Simulation summary

| formula | symmetry | functional | result |
|---|---|---|---|
| (NH4)2SrFe(CN)6 | P2_1/c, monoclinic | r²SCAN+rVV10 | EFG tensor eigenvalue Vzz for Sr 1.45 ×10²¹ V/m²; asymmetry parameter η of the Sr EFG tensor 0.63; absolute value of eQV_zz/h at the strontium nucleus 10.7 MHz; highest zero-field quadrupole resonance frequency of the Sr nuclei 1.73 MHz; EFG tensor eigenvalue Vzz for Fe 0.32 ×10²¹ V/m²; asymmetry parameter η of the Fe EFG tensor 0.95 |
| ScNiZn | Pnma, orthorhombic | r2SCAN | EFG tensor eigenvalue Vzz for Sc 1.66 ×10²¹ V/m²; asymmetry parameter η of the Sc EFG tensor 0.01; absolute value of eQV_zz/h at the scandium nucleus 8.85 MHz; highest zero-field quadrupole resonance frequency of the Sc nuclei 1.90 MHz; EFG tensor eigenvalue Vzz for Ni 4.40 ×10²¹ V/m²; asymmetry parameter η of the Ni EFG tensor 0.69 |
| La5CoAu2N | Cmc2_1, orthorhombic | r2SCAN | EFG tensor eigenvalue Vzz for Co 4.96 ×10²¹ V/m²; asymmetry parameter η of the Co EFG tensor 0.22; absolute value of eQV_zz/h at the cobalt nucleus 50.3 MHz; highest zero-field quadrupole resonance frequency of the Co nuclei 10.7 MHz; EFG tensor eigenvalue Vzz for N 0.96 ×10²¹ V/m²; asymmetry parameter η of the N EFG tensor 0.57 |
| Ca2Au2GaAl3 | Cm, monoclinic | r2SCAN | EFG tensor eigenvalue Vzz for Ga 2.99 ×10²¹ V/m²; asymmetry parameter η of the Ga EFG tensor 0.74; absolute value of eQV_zz/h at the gallium nucleus 12.4 MHz; highest zero-field quadrupole resonance frequency of the Ga nuclei 6.71 MHz |
| RhIr3Si4 | Pm, monoclinic | r2SCAN | EFG tensor eigenvalue Vzz for Rh 5.24 ×10²¹ V/m²; asymmetry parameter η of the Rh EFG tensor 0.58 |
| MgZn4Co6O16 | Cm, monoclinic | r²SCAN+U | EFG tensor eigenvalue Vzz for Mg -2.77 ×10²¹ V/m²; asymmetry parameter η of the Mg EFG tensor 0.32; absolute value of eQV_zz/h at the magnesium nucleus 13.3 MHz; highest zero-field quadrupole resonance frequency of the Mg nuclei 3.92 MHz |
| CuCrZrS4 | Imma, orthorhombic | r2SCAN | EFG tensor eigenvalue Vzz for Cu -2.20 ×10²¹ V/m²; asymmetry parameter η of the Cu EFG tensor 0.73; absolute value of eQV_zz/h at the copper nucleus 11.7 MHz; highest zero-field quadrupole resonance frequency of the Cu nuclei 6.36 MHz; EFG tensor eigenvalue Vzz for Cr -1.24 ×10²¹ V/m²; asymmetry parameter η of the Cr EFG tensor 0.65 |
| K2(N3)I | P4/mbm, tetragonal | r2SCAN | EFG tensor eigenvalue Vzz for K 0.22 ×10²¹ V/m²; asymmetry parameter η of the K EFG tensor 0.00; absolute value of eQV_zz/h at the potassium nucleus 0.325 MHz; highest zero-field quadrupole resonance frequency of the K nuclei 0.163 MHz; EFG tensor eigenvalue Vzz for I 2.38 ×10²¹ V/m²; asymmetry parameter η of the I EFG tensor 0.70 |
| Tl6TeS2 | P31m | r²SCAN+rVV10 | EFG tensor eigenvalue Vzz for Te -8.69 ×10²¹ V/m²; asymmetry parameter η of the Te EFG tensor 0.00; EFG tensor eigenvalue Vzz for S -0.71 ×10²¹ V/m²; asymmetry parameter η of the S EFG tensor 0.00; absolute value of eQV_zz/h at the sulfur nucleus 1.19 MHz; highest zero-field quadrupole resonance frequency of the S nuclei 0.595 MHz |
| Y6MgSi2S14 | P3, trigonal | r2SCAN | EFG tensor eigenvalue Vzz for Mg 0.138 ×10²¹ V/m²; asymmetry parameter η of the Mg EFG tensor 0.00; absolute value of eQV_zz/h at the magnesium nucleus 0.666 MHz; highest zero-field quadrupole resonance frequency of the Mg nuclei 0.200 MHz |
| HfTaNb14 | Cmmm | r2SCAN | EFG tensor eigenvalue Vzz for Hf 1.09 ×10²¹ V/m²; asymmetry parameter η of the Hf EFG tensor 0.83; absolute value of eQV_zz/h at the hafnium nucleus 88.6 MHz; highest zero-field quadrupole resonance frequency of the Hf nuclei 17.6 MHz |
| YSc2Fe | P4/mmm, tetragonal | r2SCAN | EFG tensor eigenvalue Vzz for Y -7.03 ×10²¹ V/m²; asymmetry parameter η of the Y EFG tensor 0.00; EFG tensor eigenvalue Vzz for Sc 0.13 ×10²¹ V/m²; asymmetry parameter η of the Sc EFG tensor 0.00; absolute value of eQV_zz/h at the scandium nucleus 0.701 MHz; highest zero-field quadrupole resonance frequency of the Sc nuclei 0.150 MHz |
| RbPbNpCl6 | P-31c, trigonal | r²SCAN+U | EFG tensor eigenvalue Vzz for Rb 0.26 ×10²¹ V/m²; asymmetry parameter η of the Rb EFG tensor 0.00; absolute value of eQV_zz/h at the rubidium nucleus 0.850 MHz; highest zero-field quadrupole resonance frequency of the Rb nuclei 0.425 MHz; EFG tensor eigenvalue Vzz for Pb 2.92 ×10²¹ V/m²; asymmetry parameter η of the Pb EFG tensor 0.00 |
| Ba2Cd(BO3)2 | C2/m, monoclinic | r2SCAN | EFG tensor eigenvalue Vzz for Ba 11.9 ×10²¹ V/m²; asymmetry parameter η of the Ba EFG tensor 0.16; absolute value of eQV_zz/h at the barium nucleus 68.1 MHz; highest zero-field quadrupole resonance frequency of the Ba nuclei 34.2 MHz; EFG tensor eigenvalue Vzz for Cd 8.72 ×10²¹ V/m²; asymmetry parameter η of the Cd EFG tensor 0.50 |
| Ni2P5O15 | P2/c | r²SCAN+U | EFG tensor eigenvalue Vzz for Ni 3.02 ×10²¹ V/m²; asymmetry parameter η of the Ni EFG tensor 0.70; absolute value of eQV_zz/h at the nickel nucleus 11.8 MHz; highest zero-field quadrupole resonance frequency of the Ni nuclei 6.38 MHz |
| TaFeRuIr | Pmmm, orthorhombic | r2SCAN | EFG tensor eigenvalue Vzz for Ru 6.79 ×10²¹ V/m²; asymmetry parameter η of the Ru EFG tensor 0.93; absolute value of eQV_zz/h at the ruthenium nucleus 75.5 MHz; highest zero-field quadrupole resonance frequency of the Ru nuclei 20.2 MHz |
| Pd5AuP2 | Immm, orthorhombic | r2SCAN | EFG tensor eigenvalue Vzz for P 4.01 ×10²¹ V/m²; asymmetry parameter η of the P EFG tensor 0.90 |
| Zr3Ru4Al | Pmmm, orthorhombic | r2SCAN | EFG tensor eigenvalue Vzz for Al 1.01 ×10²¹ V/m²; asymmetry parameter η of the Al EFG tensor 0.26; absolute value of eQV_zz/h at the aluminum nucleus 3.58 MHz; highest zero-field quadrupole resonance frequency of the Al nuclei 1.06 MHz |
| C15H17F2NO | P-1, triclinic | r²SCAN+rVV10 | EFG tensor eigenvalue Vzz for O -19.3 ×10²¹ V/m²; asymmetry parameter η of the O EFG tensor 0.68; absolute value of eQV_zz/h at the oxygen nucleus 11.9 MHz; highest zero-field quadrupole resonance frequency of the O nuclei 3.33 MHz; EFG tensor eigenvalue Vzz for N -11.9 ×10²¹ V/m²; asymmetry parameter η of the N EFG tensor 0.04 |
| Zr4FeGa | P4/mcc | r2SCAN | EFG tensor eigenvalue Vzz for Ga 6.72 ×10²¹ V/m²; asymmetry parameter η of the Ga EFG tensor 0.00; absolute value of eQV_zz/h at the gallium nucleus 27.8 MHz; highest zero-field quadrupole resonance frequency of the Ga nuclei 13.9 MHz |
| Ga2TeSe2 | Cc, monoclinic | r²SCAN+rVV10 | EFG tensor eigenvalue Vzz for Te -52.1 ×10²¹ V/m²; asymmetry parameter η of the Te EFG tensor 0.41 |
| MgPd8Zn2 | C2/m, monoclinic | r2SCAN | EFG tensor eigenvalue Vzz for Mg -0.31 ×10²¹ V/m²; asymmetry parameter η of the Mg EFG tensor 0.65; absolute value of eQV_zz/h at the magnesium nucleus 1.47 MHz; highest zero-field quadrupole resonance frequency of the Mg nuclei 0.412 MHz; EFG tensor eigenvalue Vzz for Zn -1.65 ×10²¹ V/m²; asymmetry parameter η of the Zn EFG tensor 0.11 |
| La8GaGe5 | I-4 | r2SCAN | EFG tensor eigenvalue Vzz for Ga -0.86 ×10²¹ V/m²; asymmetry parameter η of the Ga EFG tensor 0.00; absolute value of eQV_zz/h at the gallium nucleus 3.55 MHz; highest zero-field quadrupole resonance frequency of the Ga nuclei 1.77 MHz |
| C4H6N2O | C2/c, monoclinic | r²SCAN+rVV10 | EFG tensor eigenvalue Vzz for O 15.7 ×10²¹ V/m²; asymmetry parameter η of the O EFG tensor 0.86; absolute value of eQV_zz/h at the oxygen nucleus 9.70 MHz; highest zero-field quadrupole resonance frequency of the O nuclei 2.62 MHz |
| SrLa2As3 | P-3m1, trigonal | r²SCAN+rVV10 | EFG tensor eigenvalue Vzz for Sr -1.25 ×10²¹ V/m²; asymmetry parameter η of the Sr EFG tensor 0.00; absolute value of eQV_zz/h at the strontium nucleus 9.19 MHz; highest zero-field quadrupole resonance frequency of the Sr nuclei 1.53 MHz; EFG tensor eigenvalue Vzz for La 1.66 ×10²¹ V/m²; asymmetry parameter η of the La EFG tensor 0.00 |
| Cr4GaAl | P4/mmm | r2SCAN | EFG tensor eigenvalue Vzz for Ga -2.20 ×10²¹ V/m²; asymmetry parameter η of the Ga EFG tensor 0.00; absolute value of eQV_zz/h at the gallium nucleus 9.08 MHz; highest zero-field quadrupole resonance frequency of the Ga nuclei 4.54 MHz; EFG tensor eigenvalue Vzz for Al -0.42 ×10²¹ V/m²; asymmetry parameter η of the Al EFG tensor 0.00 |
| HfTaNiSi2 | C2/m, monoclinic | r2SCAN | EFG tensor eigenvalue Vzz for Hf -9.35 ×10²¹ V/m²; asymmetry parameter η of the Hf EFG tensor 0.12; absolute value of eQV_zz/h at the hafnium nucleus 762 MHz; highest zero-field quadrupole resonance frequency of the Hf nuclei 163 MHz; EFG tensor eigenvalue Vzz for Ta 12.4 ×10²¹ V/m²; asymmetry parameter η of the Ta EFG tensor 0.78 |
| Sr2AgGe2Si | Fmmm, orthorhombic | r2SCAN | EFG tensor eigenvalue Vzz for Ag 13.2 ×10²¹ V/m²; asymmetry parameter η of the Ag EFG tensor 0.23; EFG tensor eigenvalue Vzz for Ge 5.09 ×10²¹ V/m²; asymmetry parameter η of the Ge EFG tensor 0.28; absolute value of eQV_zz/h at the germanium nucleus 24.1 MHz; highest zero-field quadrupole resonance frequency of the Ge nuclei 3.99 MHz |
| BaSr2(AsO4)2 | R-3m | r2SCAN | EFG tensor eigenvalue Vzz for Ba -21.9 ×10²¹ V/m²; asymmetry parameter η of the Ba EFG tensor 0.00; absolute value of eQV_zz/h at the barium nucleus 125 MHz; highest zero-field quadrupole resonance frequency of the Ba nuclei 62.4 MHz; EFG tensor eigenvalue Vzz for Sr -5.09 ×10²¹ V/m²; asymmetry parameter η of the Sr EFG tensor 0.00 |
| Bi12NbO20 | I23, cubic | r2SCAN | EFG tensor eigenvalue Vzz for Bi -58.4 ×10²¹ V/m²; asymmetry parameter η of the Bi EFG tensor 0.25; absolute value of eQV_zz/h at the bismuth nucleus 596 MHz; highest zero-field quadrupole resonance frequency of the Bi nuclei 98.8 MHz; EFG tensor eigenvalue Vzz for Nb 0.00 ×10²¹ V/m² |
| ZrTi2Co | Pnma | r2SCAN | EFG tensor eigenvalue Vzz for Zr -5.81 ×10²¹ V/m²; asymmetry parameter η of the Zr EFG tensor 0.34; absolute value of eQV_zz/h at the zirconium nucleus 24.7 MHz; highest zero-field quadrupole resonance frequency of the Zr nuclei 7.26 MHz; EFG tensor eigenvalue Vzz for Ti 5.49 ×10²¹ V/m²; asymmetry parameter η of the Ti EFG tensor 0.61 |
| Sr2ScP2 | Ibam, orthorhombic | r²SCAN+rVV10 | EFG tensor eigenvalue Vzz for Sr -4.94 ×10²¹ V/m²; asymmetry parameter η of the Sr EFG tensor 0.09; absolute value of eQV_zz/h at the strontium nucleus 36.4 MHz; highest zero-field quadrupole resonance frequency of the Sr nuclei 6.07 MHz; EFG tensor eigenvalue Vzz for Sc -3.91 ×10²¹ V/m²; asymmetry parameter η of the Sc EFG tensor 0.92 |